First-principles data

Within HSE, Th₂CCl₃ in C2/m is found to have a theoretical direct band gap of 0.98 eV, a theoretical band-gap energy (incl. SOC) of 0.66 eV and a theoretical smallest direct gap including spin–orbit coupling (SOC) of 0.96 eV.

Within HSE, Th₂ScN₃Se in R3m is found to have a theoretical direct band gap of 2.63 eV.